Compound; Symmetry; Method; Magnetic moment [μB/atom]
orthorhombic FeAl4; Pmmn, #59; r2SCAN; 0.00
Sr2MnMoO6; P21/c; r2SCAN+U; 0.00